Calculated properties

* VNi8 [I4/mmm, no. 139]: PBEsol+DMFT Sommerfeld coefficient γ 49.527 mJ/(mol K²)